r2SCAN with HSE06 band edges run on AlGeO3 in P-31m, carbon-for-oxygen substitution (C_O), under the most favorable growth conditions for the defect finished: formation energy at the VBM for charge state -2 = 12.70 eV
r2SCAN with HSE06 band edges run on Bi3InO6 in R-3, nitrogen-for-oxygen substitution (N_O), Wyckoff position 18f (0.06, 0.2, 0.39), at the chemical potential limit most favorable to the defect (remark: further charges may be stable) finished: formation energy at the VBM for charge state +2 = 1.61 eV, formation energy at the VBM for charge state +1 = 2.37 eV, formation energy at the VBM for charge state -1 = 4.25 eV
r2SCAN with HSE06 band edges run on KS2O3 in Cc, nitrogen-for-oxygen substitution (N_O), Wyckoff 4a (0.12, 0.06, 0.44), at the chemical potential limit that most favors the defect finished: formation energy at the VBM for charge state +1 = 2.59 eV, formation energy at the VBM for charge state 0 = 3.93 eV, formation energy at the VBM for charge state -1 = 6.08 eV
r2SCAN with HSE06 band edges run on orthorhombic Sb2O3 in Pccn, tin-for-antimony substitution (Sn_Sb), under the most favorable growth conditions for the defect finished: formation energy at the VBM for charge state 0 = 1.49 eV, formation energy at the VBM for charge state -1 = 2.49 eV
r2SCAN with HSE06 band edges run on beta-MoSi2, indium-for-silicon substitution (In_Si), under the most favorable growth conditions for the defect finished: formation energy at the VBM for charge state 0 = 1.52 eV, formation energy at the VBM for charge state -1 = 1.53 eV
r2SCAN+rVV10 with HSE06 band edges run on MgHg2S3 in Imm2, nitrogen-for-sulfur substitution (N_S), Wyckoff position 2b at (0, 0.5, 0.27), most favourable chemical potential limit for the defect (remark: further charges may be stable) finished: formation energy at the VBM for charge state +3 = 2.64 eV, formation energy at the VBM for charge state +2 = 2.97 eV, formation energy at the VBM for charge state +1 = 3.47 eV, formation energy at the VBM for charge state -1 = 4.32 eV
r2SCAN with HSE06 band edges run on Bi2PdZrO6 in C2, vacant bismuth site (Va_Bi), under the most favorable growth conditions for the defect (remark: further charges may be stable) finished: formation energy at the VBM for charge state -3 = 4.40 eV
r2SCAN with HSE06 band edges run on Sc2In4O9 in P-3c1, Mg on In's site, site 4d at 1/3 2/3 0.31, in the growth that favours it most finished: formation energy at the VBM for charge state +2 = 1.31 eV, formation energy at the VBM for charge state -1 = 2.66 eV
r2SCAN with HSE06 band edges run on LiTiF5 in C2/c, F vacancy, site 8f at 0.03 0.26 0.46, in the growth that favours it most (remark: further charges may be stable; Its formation energy is below zero at every Fermi level, so either the crystal takes up this defect in bulk, or a competing phase that would limit it isn't listed) finished: formation energy at the VBM for charge state +1 = -4.07 eV, formation energy at the VBM for charge state 0 = -0.32 eV
r2SCAN with HSE06 band edges run on SrMg3SiN4 in I41/a, Al on Si's site, in the growth that favours it most (remark: further charges may be stable) finished: formation energy at the VBM for charge state +1 = 1.83 eV, formation energy at the VBM for charge state 0 = 1.24 eV, formation energy at the VBM for charge state -1 = 1.84 eV